Computed values

r2SCAN+U ΔSCF, scaled to measurement gives Sr2LaAlO5 [Ima2] an energy of the first 4f→5d absorption band of Ce³⁺ of 2.83 eV and a Ce³⁺ 5d → 4f emission band position of 2.39 eV.